{"compound": "layered lithium cobalt oxide", "method": "GGA-PBEsol", "bulk modulus [GPa]": 160, "experimental value": "bulk modulus 149.2 GPa"}